Simulation summary

[the study of adsorption in HSE06+D4 (starting from r2SCAN+rVV10's structures)] GeK₃Te₃ (C2/c), (010) slab: CO adsorption energy (HSE06+D4) = -0.30 eV